Simulation summary

compound  space group  functional  spin magnetization μ₀M [T]
V$_4$Cr$_5$Al  P4/mmm  r2SCAN + SOC  0.52
NiPd$_8$Pt$_2$  C2/m  r2SCAN + SOC  0.33
CrMn$_2$FeN  P4/mmm  r2SCAN + SOC  1.25
Nb4FeSi3  I4/mcm  r2SCAN + SOC  0.24